Mg3Rh3Bi (R-3m) by r2SCAN -> unscreened free-carrier plasma energy ħω_p 3.54 eV, minimum unscreened plasma energy over polarizations 3.46 eV, first (lowest) plasmon energy 12.21 eV, plasmonic quality factor −ε_1/ε_2 at 633 nm 0.19, absorptance averaged over the solar spectrum in the opaque limit 42 %, VLT (10 nm film) 26 %
PdCu2Zn (P4/mmm) by r2SCAN -> unscreened free-carrier plasma energy ħω_p 6.47 eV, minimum unscreened plasma energy over polarizations 4.95 eV, plasmonic quality factor −ε_1/ε_2 at 633 nm 0.79, absorptance averaged over the solar spectrum in the opaque limit 31 %, VLT (10 nm film) 26 %, hyperbolic bandwidth 0.00 eV
MgRuP (Pnma) by r2SCAN -> unscreened free-carrier plasma energy ħω_p 3.70 eV, minimum unscreened plasma energy over polarizations 3.14 eV, first (lowest) plasmon energy 20.72 eV, absorptance averaged over the solar spectrum in the opaque limit 52 %, VLT (10 nm film) 31 %, hyperbolic bandwidth 0.00 eV
Y2AlSb (Amm2) by r²SCAN+rVV10 -> unscreened free-carrier plasma energy ħω_p 3.55 eV, minimum unscreened plasma energy over polarizations 2.05 eV, first (lowest) plasmon energy 14.57 eV, absorptance averaged over the solar spectrum in the opaque limit 54 %, VLT (10 nm film) 37 %, hyperbolic bandwidth 0.15 eV
ordered W2.5Mo0.5Cr2 (P4/mmm) by r2SCAN -> unscreened free-carrier plasma energy ħω_p 4.93 eV, minimum unscreened plasma energy over polarizations 4.25 eV, absorptance averaged over the solar spectrum in the opaque limit 37 %, VLT (10 nm film) 14 %, hyperbolic bandwidth 0.00 eV, mean interband ε″ (800–2500 nm) 56
Ti2Rh5Pt (Pbam) by r2SCAN -> unscreened free-carrier plasma energy ħω_p 5.37 eV, minimum unscreened plasma energy over polarizations 5.14 eV, first (lowest) plasmon energy 9.69 eV, absorptance averaged over the solar spectrum in the opaque limit 34 %, VLT (10 nm film) 9 %, hyperbolic bandwidth 0.00 eV
Sr2Rh4Sn3As (P-4m2) by r2SCAN -> unscreened free-carrier plasma energy ħω_p 3.56 eV, minimum unscreened plasma energy over polarizations 2.19 eV, first (lowest) plasmon energy 11.86 eV, plasmonic quality factor −ε_1/ε_2 at 633 nm 0.47, absorptance averaged over the solar spectrum in the opaque limit 40 %, VLT (10 nm film) 39 %
NbPdP2 (Pnma) by r2SCAN -> unscreened free-carrier plasma energy ħω_p 3.19 eV, minimum unscreened plasma energy over polarizations 2.55 eV, first (lowest) plasmon energy 20.41 eV, absorptance averaged over the solar spectrum in the opaque limit 47 %, VLT (10 nm film) 25 %, hyperbolic bandwidth 0.00 eV
ordered Hf0.5Zr0.5Rh (Amm2) by r2SCAN -> unscreened free-carrier plasma energy ħω_p 4.28 eV, minimum unscreened plasma energy over polarizations 3.34 eV, first (lowest) plasmon energy 13.85 eV, absorptance averaged over the solar spectrum in the opaque limit 43 %, VLT (10 nm film) 22 %, hyperbolic bandwidth 0.00 eV
Ti2IrS6 (C2/m) by r²SCAN+rVV10 -> unscreened free-carrier plasma energy ħω_p 1.86 eV, minimum unscreened plasma energy over polarizations 0.24 eV, first (lowest) plasmon energy 21.51 eV, absorptance averaged over the solar spectrum in the opaque limit 64 %, VLT (10 nm film) 42 %, hyperbolic bandwidth 0.21 eV
LaNi3Al9 (R32) by r2SCAN -> unscreened free-carrier plasma energy ħω_p 3.20 eV, minimum unscreened plasma energy over polarizations 3.09 eV, first (lowest) plasmon energy 15.27 eV, absorptance averaged over the solar spectrum in the opaque limit 47 %, VLT (10 nm film) 15 %, hyperbolic bandwidth 0.00 eV
Sr2GaSn3 (Cm) by r2SCAN -> unscreened free-carrier plasma energy ħω_p 2.79 eV, minimum unscreened plasma energy over polarizations 1.25 eV, first (lowest) plasmon energy 12.10 eV, absorptance averaged over the solar spectrum in the opaque limit 47 %, VLT (10 nm film) 20 %, hyperbolic bandwidth 0.05 eV